Calculated properties

crystal & space group & method & bulk modulus [GPa] \\
\hline
Mo$_2$TaNb & Cmmm, orthorhombic & DFT (PBEsol) & 237 \\